{"formula": "SnPb5O8", "sg": "P-1", "xc": "r²SCAN+rVV10", "cell volume V [Å³]": 247.6, "number of atoms in the cell": 14}
{"formula": "Fe2SbTe", "sg": "P-6m2", "xc": "GGA-PBEsol", "cell volume V [Å³]": 67.30, "number of formula units Z": 1}
{"formula": "RaNi2Si2", "sg": "Cmcm", "xc": "r²SCAN+rVV10", "cell volume V (Z = 4) [Å³]": 406.6}
{"formula": "SrAgBi", "sg": "P63/mmc", "xc": "GGA-PBEsol", "cell volume V (6 atoms) [Å³]": 174.0}